formula & symmetry & system & functional & remark & result \\
\hline
Zn5Ni2La & Immm & - & r2SCAN & - & shear modulus 28.8 GPa; Young's modulus 77.8 GPa; Poisson ratio 0.35; density 7.45 g/cm³; hydrostatic bulk modulus 84.6 GPa; universal anisotropy index 0.90 \\
Np3PbCs4O12 & Im-3m & - & r2SCAN & - & net magnetic moment 0.00 μB/atom \\
TaBiS4 & C2/m & - & r²SCAN+rVV10 & - & elastic constant (C44) 49.2 GPa; elastic constant (C55) 30.8 GPa; elastic constant (C66) 18.1 GPa; elastic constant (C15) -13.6 GPa; elastic constant (C25) -4.6 GPa; elastic constant (C35) -36.4 GPa \\
Pnma NaMgF3(001) on R-3m Sr3P2O8(01-12) & - & - & r²SCAN+rVV10 & - & work of separation 1.06 J/m²; shortest distance across 2.08 Å; interface dipole 1.23 eV \\
SnPb2STe2 & P-3m1 & - & PBEsol & - & mean electron effective mass 0.13 m_e \\
SrPb2Br6·5H2O & C2/c & - & r2SCAN & - & electrons per atom (filled shells, H 1s) 0.4; band centre from the valence band top (filled shells, H 1s) -7.13 eV; electrons per atom (filled shells, Br 4p) 5.5; band centre from the valence band top (filled shells, Br 4p) -1.04 eV \\
LaSi10(0001) surface & P6_3/mmc & LaSi10 termination above LaSi10 & r2SCAN & - & tensile surface stress averaged over directions 0.5 N/m \\
non-crystalline Ge–As–Se (11 at.% Ge, 23 at.% As and 66 at.% Se) & - & - & r²SCAN+rVV10 & a learned potential made the glass & harmonic heat capacity (100 K) 0.222 J/(g K); harmonic heat capacity (150 K) 0.266 J/(g K); harmonic heat capacity (200 K) 0.287 J/(g K); harmonic heat capacity (250 K) 0.299 J/(g K); harmonic heat capacity (300 K) 0.305 J/(g K); harmonic heat capacity (400 K) 0.313 J/(g K) \\
C12H8F6O3 & P-1 & - & r²SCAN+rVV10 & - & mean Bader charge (C) 0.53 e; mean Bader charge (H) 0.15 e; mean Bader charge (O) -1.16 e; mean Bader charge (F) -0.67 e \\
PtRuHfMg & F-43m & - & r2SCAN & - & mean Bader charge (Mg) 1.60 e; mean Bader charge (Hf) 1.72 e; mean Bader charge (Ru) -1.27 e; mean Bader charge (Pt) -2.06 e \\
Y4CoCr3O12 & P-1 & - & r²SCAN+U & without LO-TO splitting & highest zone-center phonon frequency 712 cm-1 \\
Cr2P & P-62m & - & r2SCAN & - & permittivity at 633 nm (ε1) 9.9; permittivity at 633 nm (ε2) 15 \\
Pb3GeO5 & P2_1 & substitutional C impurity at the O site (C_{O}), 2a (0.2, 0.54, 0.4) & HSE06 & - & transition level above valence band (+4/+2) 0.57 eV; transition level below conduction band (+4/+2) 2.73 eV; transition level above valence band (+2/+1) 1.68 eV; transition level below conduction band (+2/+1) 1.62 eV; transition level above valence band (-1/-2) 2.08 eV; transition level below conduction band (-1/-2) 1.22 eV \\
LaGa2 contact to diamond(111) & - & - & r²SCAN with HSE06 band edges & this method failed its lab check & electron barrier 3.50 eV; hole barrier 1.80 eV \\
Sn2PaCs3S6 & C2/m & - & r²SCAN+rVV10 & - & density 4.86 g/cm³ \\
Ba2Zn2As2O & C2/m & - & r2SCAN & - & hole mass (along b) 0.26 m_e; hole mass (at 8° from the normal to the ab plane) 1.2 m_e; hole mass (at 8° from a) 2.2 m_e \\